Compound  Symmetry  Method  Result
rhombohedral NaAsF6  R-3  r2SCAN meta-GGA  shortest As–F bond length 1.74 angstrom; shortest Na–F bond length 2.29 angstrom
Ti2Pd3Au2  C2/m, #12  r2SCAN meta-GGA  shortest Ti–Pd bond length 2.68 angstrom; shortest Ti–Au bond length 2.70 angstrom
Mg6RhPd2  P-3m1, #164  r2SCAN meta-GGA  shortest Mg–Rh bond length 2.55 angstrom; shortest Mg–Pd bond length 2.69 angstrom
Ca2PtAuN  P4/mmm, #123  r2SCAN meta-GGA  shortest Pt–N bond length 1.93 angstrom; shortest Ca–N bond length 2.50 angstrom; shortest Ca–Au bond length 3.15 angstrom